With r²SCAN, we obtain for Ba₂F₂MgTe₂ [P-4m2] a formation enthalpy of -2.7 eV per atom.